TiV6Mo3 in P21/m
functional: DFT-r2SCAN
shear modulus: 53 GPa
Young's modulus: 145 GPa

Ba2SrBiN in P4/mmm
functional: r²SCAN+rVV10
shear modulus: 32.3 GPa
Young's modulus: 77.6 GPa
Poisson ratio: 0.20
density: 6.11 g/cm³
hydrostatic bulk modulus: 43.3 GPa
universal anisotropy index: 0.15

trigonal TiVW in P3m1
functional: DFT-r2SCAN
shear modulus: 71.2 GPa
Young's modulus: 188 GPa
Poisson ratio: 0.32
density: 10.2 g/cm³
hydrostatic bulk modulus: 177 GPa
universal anisotropy index: 0.19

monoclinic VO(SeO3) in P2_1/c
functional: r²SCAN+U
shear modulus: 34.4 GPa
Young's modulus: 86.9 GPa
Poisson ratio: 0.26
density: 4.16 g/cm³
hydrostatic bulk modulus: 47.4 GPa
universal anisotropy index: 4.6

cubic Cu7Si in Fm-3m
functional: DFT-r2SCAN
shear modulus: 55.0 GPa
Young's modulus: 149 GPa
Poisson ratio: 0.35
density: 8.53 g/cm³
hydrostatic bulk modulus: 167 GPa
universal anisotropy index: 2.3

NaCaSb in P4/nmm
functional: DFT-r2SCAN
shear modulus: 25 GPa
Young's modulus: 60 GPa

cubic LaCuO3 in Pm-3m
functional: r²SCAN+U+rVV10
shear modulus: 114 GPa
Young's modulus: 288 GPa

trigonal Mg3RhCu2 in P-3m1
functional: DFT-r2SCAN
shear modulus: 35.7 GPa
Young's modulus: 94.9 GPa
Poisson ratio: 0.33
density: 5.59 g/cm³
hydrostatic bulk modulus: 91.7 GPa
universal anisotropy index: 4.5

rhombohedral Sn3Sb8 in R-3m
functional: r²SCAN+rVV10
shear modulus: 27.7 GPa
Young's modulus: 68.1 GPa
Poisson ratio: 0.23
density: 6.77 g/cm³
hydrostatic bulk modulus: 40.7 GPa
universal anisotropy index: 2.4

monoclinic Sc6AsP3S2 in C2/m
functional: DFT-r2SCAN
shear modulus: 71.0 GPa
Young's modulus: 173 GPa
Poisson ratio: 0.22
density: 3.70 g/cm³
hydrostatic bulk modulus: 101 GPa
universal anisotropy index: 0.30

orthorhombic In4Ga2O9 in Cmcm
functional: DFT-r2SCAN
shear modulus: 73 GPa
Young's modulus: 194 GPa

rhombohedral Sn3GeS4 in R3
functional: r²SCAN+rVV10
shear modulus: 8 GPa
Young's modulus: 22 GPa